{"formula": "α-Ta2C", "sg": "P-3m1", "xc": "r2SCAN", "unit-cell volume (Z = 1) [Å³]": 41.43}
{"formula": "infinite-layer CaCuO2", "xc": "PW91", "unit-cell volume (Z = 1) [Å³]": 48.18, "volume per atom [Å³]": 12.04}
{"formula": "Sr2YBiSe5", "sg": "P4/mmm", "xc": "r2SCAN", "unit-cell volume (9 atoms) [Å³]": 273.6, "volume per atom [Å³]": 30.40}
{"formula": "In5 Li1 S4 Se4", "sg": "P-42m", "xc": "PET-OMAD-S (machine-learned potential)", "unit-cell volume (Z = 1) [Å³]": 364.1}
{"formula": "quadruple perovskite Cu3CdFe4O12", "xc": "r2SCAN", "unit-cell volume (Z = 2) [Å³]": 378.8, "volume per atom [Å³]": 9.470}
{"formula": "O1 Pb2 Te1", "sg": "R-3m", "xc": "SevenNet-0 (machine-learned potential)", "unit-cell volume (hexagonal axes, Z = 3) [Å³]": 311.3}
{"formula": "α-cristobalite SiO2", "sg": "P41212", "xc": "non-SCC DFTB (tight binding)", "unit-cell volume (Z = 4) [Å³]": 162.2}
{"formula": "Co4 Rh3", "sg": "R3m", "xc": "PBEsol", "unit-cell volume (hexagonal axes) [Å³]": 251.8, "number of atoms in the cell": 21, "volume per atom [Å³]": 11.99}
{"formula": "Ca3 Mg2 Sn4", "sg": "C2/m", "xc": "r2SCAN", "unit-cell volume [Å³]": 506.9, "number of atoms in the cell": 18}
{"formula": "β-CuGaO2", "xc": "LDA", "unit-cell volume (Z = 4) [Å³]": 180.8}
{"formula": "As2 Ba1 Zn2", "sg": "P-3m1", "xc": "r2SCAN", "unit-cell volume (Z = 1) [Å³]": 120.6}
{"formula": "pyrargyrite (Ag3SbS3)", "sg": "R3c", "xc": "r2SCAN+rVV10", "unit-cell volume (hexagonal axes, 42 atoms) [Å³]": 976.1}
{"formula": "As4 Rh1", "sg": "P21/c", "xc": "r2SCAN+rVV10", "unit-cell volume (Z = 2) [Å³]": 188.6}
{"formula": "Ca4 Pt1", "sg": "Pm-3m", "xc": "vdW-DF3-opt2", "unit-cell volume (Z = 1) [Å³]": 176.1}
{"formula": "As1 Hf2 N2", "sg": "P-3m1", "xc": "r2SCAN", "unit-cell volume (5 atoms) [Å³]": 75.95}
{"formula": "Fe1 Ir1 Se6 Sr1", "sg": "P312", "xc": "HSE06", "remark": "doubtful", "unit-cell volume (9 atoms) [Å³]": 215.3}